Crystal, Space group, measured, Theory, Result
WCu3As4, Cm, -, "PET-MAD, harmonic, on a structure that the potential relaxed and DFT didn't", ratio of the lowest phonon gap's upper edge to its lower (1 if there is no gap) by a learned potential 1; zero-point energy by a learned potential 29.5 meV per atom; vibrational entropy at 298 K by a learned potential 277.6 J/(mol K)
Cu2MgGeSe4, I-42m, -, r²SCAN, volume at 300 K 22.84 Å³/atom; density at 300 K 4.91 g/cm³; static bulk modulus 63 GPa; bulk modulus at 0 K 62 GPa; bulk modulus at 300 K 61 GPa; heat capacity at constant pressure at 300 K 189.6 J/(mol K)
Sc4AsSe4, I4/m, -, r²SCAN, energy above hull 78 meV/atom; cohesive energy 5.04 eV/atom; states at Fermi level 0.30 per eV per atom; unenhanced Sommerfeld coefficient 6.48 mJ/(mol K²); density 4.69 g/cm³
BaAg4In, F-43m, -, r²SCAN, energy above hull 63 meV/atom; cohesive energy 2.84 eV/atom; states at Fermi level 0.44 per eV per atom; unenhanced Sommerfeld coefficient 6.30 mJ/(mol K²); density 8.34 g/cm³
NbTi2O6, P42/mnm, -, PBEsol+DMFT, electronic heat capacity coefficient γ 21.177 mJ/(mol K²)
VC, P-6m2, VC (Fm-3m): Sommerfeld coefficient 3.14 mJ/(mol K²) (nearly stoichiometric composition), PBEsol+DMFT, electronic heat capacity coefficient γ 7.396 mJ/(mol K²)
Rb2CrNpSe4, P2/m, -, r²SCAN+rVV10, energy above hull 72 meV/atom; cohesive energy 4.02 eV/atom; states at Fermi level 0.24 per eV per atom; unenhanced Sommerfeld coefficient 4.56 mJ/(mol K²); density 5.68 g/cm³; formation energy with spin-orbit coupling -1.358 eV/atom
W2CoIr9, P4/mmm, -, r²SCAN, energy above hull 12 meV/atom; cohesive energy 7.30 eV/atom; states at Fermi level 0.47 per eV per atom; unenhanced Sommerfeld coefficient 13.2 mJ/(mol K²); density 20.96 g/cm³; formation energy with spin-orbit coupling -0.230 eV/atom